When BaNi<sub>2</sub>Al<sub>9</sub> in P6/mmm is calculated with r²SCAN, the temperature coefficient of resistivity at room temperature is 0.38 % per K, the resistivity ρ at T = 77 K is 3.4 μΩ cm, the resistivity of a 8 nm nanowire along the most favorable of the three axes at room temperature is 36 μΩ cm, the current-weighted MFP at room temperature is 8.6 nm, the τ<sub>Drude</sub> (300 K) is 12 fs and the carrier thermal conductivity at room temperature according to the Wiedemann–Franz law is 29 W/m-K. We ran PET-MAD-S 1.6 (machine-learned potential) on Ti<sub>6</sub>PtGa in Pm-3 and found that its frequency of the lowest Γ-point optical mode (negative values denote imaginary frequencies) is 117.3 cm⁻¹. When K2CuVS4 in Fddd is calculated with r²SCAN+rVV10, the EFG tensor eigenvalue V<sub>zz</sub> for K is 0.51 ×10²¹ V/m², the η of the EFG at K is 0.46, the magnitude of e²qQ/h at the K site is 0.746 MHz, the highest K NQR frequency is 0.386 MHz, the EFG tensor eigenvalue V<sub>zz</sub> for Cu is -1.63 ×10²¹ V/m² and the η of the EFG at Cu is 0.48. We ran r²SCAN on Rh4SnSb in Pmn21 and found that its net magnetic moment μ is 0.0 μ_B/atom. When Zn<sub>3</sub>Al<sub>2</sub>Te<sub>6</sub> in R3 is calculated with Boltzmann equation in r²SCAN+rVV10, the fraction of the phonon thermal conductivity carried by interband tunneling at room temperature (r2SCAN BTE) is 1.53 %, the ratio of κ<sub>L</sub> in the most conductive direction to that in the least conductive at room temperature (Boltzmann transport, r²SCAN) is 1.07, the lattice thermal conductivity along the least conductive direction at room temperature (BTE, r2SCAN) is 4.63 W/m-K, the mean phonon Γ/ω at room temperature (r2SCAN BTE) is 1.27 % and the mean κ<sub>lat</sub> at room temperature obtained by solving the phonon Boltzmann equation with r2SCAN force constants is 4.74 W/m-K. We ran r²SCAN on K<sub>3</sub>NpO<sub>4</sub> in P2/c and found that its vibrational free energy at 50 K is 44 meV/atom, its vibrational free energy at 100 K is 41 meV/atom, its vibrational free energy at 200 K is 25 meV/atom, its vibrational free energy at 298 K is 0.0 meV/atom, its vibrational free energy at 600 K is -116 meV/atom and its vibrational free energy at 1000 K is -329 meV/atom. We ran HSE06 with spin–orbit coupling on holes in BaSrS<sub>2</sub> in R-3m and found that its (S²σ/τ)_max at room temperature subject to abs(S) ≥ 100 μV/K is 12 ×10¹⁰ W/(m K² s). We ran r²SCAN on MgRhZn in Amm2 and found that its 4d-projected local density of states at the Fermi level per eV per rhodium atom is 0.24 and its 3d-projected local density of states at the Fermi level per eV per zinc atom is 0.007. We ran r²SCAN+rVV10 on Pnma TiSi(110) on Pm-3m YPd3(110) and found that its work per unit area to separate the interface into two free surfaces is 3.73 J/m², its shortest distance across the interface is 2.25 Å and its contact potential difference (CPD) is -0.15 eV. When MgHg<sub>2</sub>Te<sub>3</sub> in Imm2 is calculated with PBEsol (remark: without LO-TO splitting), the highest phonon wavenumber at q = 0 (without LO–TO splitting) is 245 cm⁻¹. When neutral antisite Sb on the Sc sublattice (next to 4 Sb and 2 Se) in Sc<sub>4</sub>Sb<sub>3</sub>Se in Cmmm (32-atom simulation cell) is calculated with HISS, the density of electronic states g(E) within roughly 0.4 eV on either side of the Fermi level is 0.248 states/eV per atom. We ran PBEsol on NaAg3HfO4 in P-43m (remark: without LO-TO splitting) and found that its highest phonon wavenumber at q = 0 (without LO–TO splitting) is 599 cm⁻¹. We ran HSE06 on NiCoGeO4 in P4122 and found that its largest magnitude of the magnetisation integrated over one Co-centred atomic sphere is 2.52 μ_B and its largest magnitude of the magnetisation integrated over one Ni-centred atomic sphere is 1.69 μ_B. We ran r²SCAN on ReMn<sub>2</sub>Ga in Fm-3m (remark: doubtful: the cells may be in different spin or electronic states, so their differences needn't come from the stated change) and found that its formation energy from the elements is 0.1 eV/atom. When Sr<sub>3</sub>YCr<sub>2</sub>O<sub>8</sub> in P1 is calculated with r²SCAN+U, the first-neighbor distance r(Cr–O) is 1.86 Å, the first-neighbor distance r(Y–O) is 2.27 Å and the first-neighbor distance r(Sr–O) is 2.40 Å. When HfNF in P2<sub>1</sub>/c (300 K) is calculated with r²SCAN, the median group velocity v<sub>g</sub> of the heat carriers in the most thermally resistive direction is 2.5 km/s and the median relaxation time τ of the heat carriers in the most thermally resistive direction is 7.5 ps.